Q: What does r²SCAN give for hexagonal BaMgSiO₄ (P6₃)?
A: The incompressibility is 83 GPa.

Task: estimate the PBEsol result for zinc-blende AlP.
Answer: incompressibility 87 GPa
In experiments on it, the bulk modulus is 95 GPa.

Q: What does PBEsol give for ZnTe (F-43m)?
A: The incompressibility is 51 GPa.
Experiment gives it a bulk modulus of 50.9 GPa.

Task: estimate the PBEsol result for NaLi3Cl4 (Pm-3m).
Answer: incompressibility 32 GPa

Task: estimate the PBEsol result for cubic NiCu₂Al (F4̄3m).
Answer: incompressibility 169 GPa

Q: What does PBE give for BaAgBi (P63/mmc)?
A: The incompressibility is 34 GPa.

Q: What does PBE give for cubic Eu₂MgZn (Fm3̄m)?
A: The incompressibility is 27 GPa.

Q: What does r2SCAN+rVV10 give for rhombohedral TlRh₂SbO₆ (R3̄)?
A: The incompressibility is 71 GPa.

Q: What does PBEsol give for hexagonal WVN₂ (P6̄m2)?
A: The incompressibility is 377 GPa.

Task: estimate the PBEsol result for CuAl3 (Pm-3m).
Answer: incompressibility 100 GPa

Task: estimate the r²SCAN result for Lu3Ru9Be2B4 (P6/mmm).
Answer: incompressibility 209 GPa

Task: estimate the PBEsol result for CuAu-ordered Ga₂PAs ((001) plane strained biaxially by +1.5%).
Answer: incompressibility 72 GPa